First-principles data

crystal  symmetry  theory  reflectivity (450 nm) [%]  reflectivity (550 nm) [%]  reflectivity (633 nm) [%]  reflectivity (650 nm) [%]
Ir2LaRh4  I4/mmm  r2SCAN  65  63  64  65
Ir3Sc2Si4  Cmce  r2SCAN  40  46  50  52
BiLa2Rh4Sn3  P-4m2  r2SCAN  42  46  46  47
Ba3In7Mg2  R-3m  r2SCAN  65  65  65  66
B2InRu5Y2  P4/mbm  r2SCAN  43  38  50  53
GeLa6Sb2Se3  C2/m  r²SCAN+rVV10  32  31  29  29
O12Pd3Rh4Sr  Im-3  r2SCAN  41  33  32  32
Mg4PtRh  C2/m  r2SCAN  51  53  61  63
CaLaS4Y2  P2/m  r2SCAN  11  38  61  66
InY5Zn4  P4/mmm  r2SCAN  52  52  52  53
AlSi2Sr  P-3m1  r2SCAN  42  41  40  40
Al2CuPd  P4/mmm  r2SCAN  59  59  57  56
Ca2In9La  P4/mmm  r2SCAN  78  80  80  81
AuLa2Zn  Fm-3m  r2SCAN  55  65  57  57
Ca2NiCu  Amm2  r2SCAN  51  56  55  54
LaMg6Si2  P4/mmm  r2SCAN  65  69  66  65
Mg8Pd2Zn  Cm  r2SCAN  75  77  76  75
Ba2NiAgN  P4/mmm  r2SCAN  42  43  41  41
MgCuAg2  Fm-3m  r2SCAN  50  93  96  96
PdRhTe3  Cmc21  r2SCAN  50  50  48  48
Cu2SiZr  Cmcm  r2SCAN  48  52  54  55
Al4Ga2Sr3  C2/m  r2SCAN  58  58  56  55
Ag4Mg8Y  I4/mmm  r2SCAN  62  60  67  68
Ag2Ga8Pd3  P2/m  r2SCAN  66  68  68  68